Computed values

| Formula | Space group | System | Method | Remark | Result |
|---|---|---|---|---|---|
| C₁₀H₁₈N₂O₈Zn | P2₁/c, No. 14 | - | r2SCAN+rVV10 | - | avg. Bader vol. (N) 12.1 Å3; avg. Bader vol. (H) 5.2 Å3; avg. Bader vol. (Zn) 8.8 Å3; avg. Bader vol. (C) 8.5 Å3; avg. Bader vol. (O) 16.1 Å3 |
| ordered LaAu₂In₀.₅Ga₁.₅ | P4̄m2, No. 115 | - | r2SCAN meta-GGA | metallic, and in good metals electrons carry most of the heat | bulk modulus divided by modulus of rigidity 3.28; P-wave velocity VP 3.57 km s⁻¹; vt 1.66 km s⁻¹; average sound velocity 1.87 km s⁻¹; Debye temp. 200 K; minimum lattice thermal conductivity 0.49 W/(m K) |
| Ag₂HgGeSeS₃ | Cm, No. 8 | - | HSE06 + spin-orbit coupling | - | intrinsic conductivity per unit relaxation time (σ/τ) at T = 600 K 0.00024 ×10¹⁸ per Ω m s; intrinsic conductivity per unit relaxation time (σ/τ) at T = 900 K 0.014 ×10¹⁸ per Ω m s |
| SrPd₃Si₂ | P6/mmm, No. 191 | - | r2SCAN meta-GGA | - | ε2 at 0.5 eV excluding the intraband (Drude) term 63; ε2 at 0.75 eV excluding the intraband (Drude) term 41; ε2 at 1 eV excluding the intraband (Drude) term 25; ε2 at 1.25 eV excluding the intraband (Drude) term 14; ε2 at 1.5 eV excluding the intraband (Drude) term 13; ε2 at 2 eV excluding the intraband (Drude) term 11 |
| VGeAs | P4/nmm | - | r2SCAN meta-GGA | - | cell volume per atom 15.2 Å³/atom |
| Pb₂YSbO₆ | Fm3̄m, No. 225 | in the unit cell of Ba₂YSbO₆ | r2SCAN meta-GGA | - | electron band mass 0.33 m₀ |
| LaPd₆B | R3̄m, No. 166 | - | r2SCAN meta-GGA | - | L* value 74; redness (a*) 4; color parameter b* 1; chroma C* 4 |
| FeAlIrO₆ | P3̄1c, No. 163 | - | r2SCAN+U | - | ρλ product along the least favorable axis 409 ×10⁻¹⁶ Ω m²; spin polarization of the current 58 % |
| Ca₂LaPd₂ | P2₁/m, No. 11 | - | r2SCAN meta-GGA | - | 5d-projected electron count per La site in the occupied bands 2.3; mean energy of the filled lanthanum 5d states measured from the Fermi level -1.91 eV; 4f-projected electron count per La site in the occupied bands 0.2; mean energy of the filled lanthanum 4f states measured from the Fermi level -2.40 eV; 4d-projected electron count per Pd site in the occupied bands 9.5; mean energy of the filled palladium 4d states measured from the Fermi level -3.15 eV |
| Na₂UBr₆ | P3̄1m, No. 162 | - | r2SCAN+rVV10 | - | enthalpy of formation -1.69 eV per atom |
| Sr4ZnTi3O12 | Im-3m | - | r2SCAN meta-GGA | - | ⟨q_Bader⟩(Sr) 1.64 e; ⟨q_Bader⟩(Zn) 1.49 e; ⟨q_Bader⟩(Ti) 2.32 e; ⟨q_Bader⟩(O) -1.25 e |
| Na3Cr2TiTe6 | C2/m | - | HSE06 hybrid DFT | - | computed bandgap energy 0.53 eV |